Computed values

According to DFT-r2SCAN, the (201) surface of Sc4P3S (space group Cmmm) (ending in Sc4P3S over Sc4P3S) has an outer atoms move out from slab middle (Sc) of -0.13 Å, an outer atoms move out from slab middle (P) of 0.10 Å and an outer atoms move out from slab middle (S) of 0.03 Å.
At the DFT-r2SCAN level, InPd2Ca2(001) surface (space group C2/c, no. 15) (terminated by half a plane of In, with Ca beneath) shows an outer atoms move out from slab middle (In) of -0.09 Å.
According to DFT-r2SCAN, Ta4ScC5(0001) surface (space group R-3m, no. 166) (terminated by half a plane of Sc, with C beneath) has an outer atoms move out from slab middle (Sc) of -0.23 Å.
According to DFT-r2SCAN, the (103) surface of BaIr2B2 (space group I4/mmm) (ending in Ir over B) has an outer atoms move out from slab middle (Ir) of -0.43 Å.
According to DFT-r2SCAN, a (011)-oriented surface of Zn3(AsO4)2 (trizinc diarsenate) (space group P21/c, no. 14) (terminated by O (out of AsO), with Zn, O, As (out of AsO) and O beneath) has an outer atoms move out from slab middle (O) of -0.15 Å.
According to DFT-r2SCAN, Pd7Co(114) surface (space group I4/mmm, no. 139) (Pd7Co-terminated, with Pd7Co beneath) has an outer atoms move out from slab middle (Pd) of -0.01 Å and an outer atoms move out from slab middle (Co) of -0.14 Å.
According to DFT-r2SCAN, GaPd2Ca2(11-1) surface (space group C2/c, no. 15) (Ga-terminated, with Ca beneath) has an outer atoms move out from slab middle (Ga) of -0.19 Å.
At the r2SCAN+rVV10 level, Bi3Te4(10-11) surface (space group R-3m, no. 166) (Bi-terminated, with Te, Te, Bi and Te beneath) shows an outer atoms move out from slab middle (Bi) of -0.33 Å.
According to r2SCAN+rVV10, In2Sr5P6(010) surface (space group Pbam, no. 55) (P-terminated, with Sr, In and P beneath) has an outer atoms move out from slab middle (P) of -0.08 Å.
At the r2SCAN+rVV10 level, the (0001) surface of Ca5Sb3 (space group P63/mcm) (ending in half a plane of Ca over Ca3Sb3) shows an outer atoms move out from slab middle (Ca) of -0.14 Å.
According to DFT-r2SCAN, BiCa2Na3O6(010) surface (space group Fddd, no. 70) (O-terminated, with Na3Ca2BiO4 beneath) has an outer atoms move out from slab middle (O) of -0.15 Å.
At the DFT-r2SCAN level, α-BaZrP2O8(101) surface (space group C2/m, no. 12) (O-terminated, with O and 2 O beneath) shows an outer atoms move out from slab middle (O) of -0.30 Å.